Computed values

Compound & Symmetry & System & Theory & Remark & Result \\
\hline
MnZnSn & P4/nmm & on the lattice of MnZnGe & r2SCAN & - & lowest optical phonon frequency at Γ (imaginary shown as negative) 97.28 cm^-1 \\
CaLaAlSiN4 & No. 4 & - & an estimate of Ce³⁺'s light (r2SCAN+U ΔSCF and a learned potential's force constants, scaled to measurement) & - & estimated Ce³⁺ 5d→4f emission energy 2.20 eV \\
KLaTiS4 & No. 11 & - & HSE06 & - & calculated VBM–CBM gap 3.0 eV \\
Cu2F5 & No. 15 & - & r2SCAN & - & vibrational free energy at 50 K 52 meV per atom; vibrational free energy at 100 K 51 meV per atom; vibrational free energy at 200 K 40 meV per atom; vibrational free energy at 298 K 21 meV per atom; vibrational free energy at 600 K -77 meV per atom; vibrational free energy at 1000 K -263 meV per atom \\
Ti2Fe3Sn & No. 194 & - & r2SCAN & - & electric field gradient (EFG) Vzz at titanium nuclei -0.76 ×10²¹ V/m²; Ti quadrupolar asymmetry parameter ηQ 0.00; abs(CQ) for Ti 4.52 MHz; maximum titanium nuclear quadrupole resonance (NQR) frequency 0.969 MHz; electric field gradient (EFG) Vzz at iron nuclei -6.43 ×10²¹ V/m²; Fe quadrupolar asymmetry parameter ηQ 0.33 \\
CrPt8Cu2 & No. 12 & - & r2SCAN & - & unsigned on-site spin magnetic moment (Cr, w/ SOC) 3.02 μB \\
Ag2HgSnTe2S2 & C2 & holes & HSE06 with spin–orbit coupling & - & Seebeck coefficient S at T = 300 K and doping concentration 1e+18 cm⁻³ 398 μV/K; Seebeck coefficient S at T = 300 K and doping concentration 1e+19 cm⁻³ 224 μV/K; Seebeck coefficient S at T = 300 K and doping concentration 1e+20 cm⁻³ 119 μV/K; Seebeck coefficient S at T = 300 K and doping concentration 1e+21 cm⁻³ 62 μV/K \\
MnPd14Au & No. 123 & Au_Pd^0 center (site 3 of 5), 32-atom cell & PBEsol & - & electronic density of states near the Fermi level (within about 0.4 eV) 1.379 states/eV per atom; DOS spin polarization near EF 5.64 %; net spin magnetization integrated over the cell 10.14 μB; maximum site-projected spin moment 3.969 μB \\
BiBO3 & P21/c & C on O's site, site 4e at 0.43 0.61 0.33 & HSE06 & - & (+3/+2) triple donor level above the valence band 1.12 eV; (+3/+2) triple donor level below the conduction band 3.31 eV; (+2/+1) double donor level above the valence band 1.79 eV; (+2/+1) double donor level below the conduction band 2.63 eV; (+1/0) donor level above the valence band 1.96 eV; (+1/0) donor level below the conduction band 2.46 eV \\
YGdAl4 & No. 216 & - & PET-OMat-S (machine-learned potential) & - & lowest optical phonon frequency at Γ (imaginary shown as negative) 127.1 cm^-1 \\
Li2TeIBr5 & No. 8 & - & MACE-MPA-0+D3(BJ) (machine-learned potential) & - & volume 29 Å³ per atom \\
CdGa4P4S & No. 160 & holes & HSE06 with spin–orbit coupling & - & Seebeck coefficient S at T = 600 K and doping concentration 1e+18 cm⁻³ 580 μV/K; Seebeck coefficient S at T = 600 K and doping concentration 1e+19 cm⁻³ 383 μV/K; Seebeck coefficient S at T = 600 K and doping concentration 1e+20 cm⁻³ 198 μV/K; Seebeck coefficient S at T = 600 K and doping concentration 1e+21 cm⁻³ 76 μV/K \\
C12H14Cl2N4Pd2 & P21/c & - & r2SCAN+rVV10 & - & electron density-of-states effective mass 9.3 m0; conduction-band effective DOS at 300 K 7.1e+20 cm⁻³; energy separation to the next conduction band 0.00 eV; effective mass of holes 6.1 m0; mdh* 7.4 m0; NV (300 K) 5.1e+20 cm⁻³ \\
HgBeSe2 & No. 122 & - & r2SCAN & signs depend on the cell's orientation & d14 coefficient 6.2 pC/N; d36 coefficient -1.8 pC/N \\
Sr2Zn6Ge3 & No. 189 & - & r2SCAN & - & abs(CQ) for Ge 21.9 MHz; maximum germanium nuclear quadrupole resonance (NQR) frequency 3.64 MHz \\
Y2RuPtAl4 & No. 38 & - & r2SCAN & - & optical absorption per unit volume of a small spherical particle in water between 400 and 700 nm 18 μm²/μm³; optical absorption per unit volume of a small spherical particle in water between 700 and 1350 nm 6.1 μm²/μm³ \\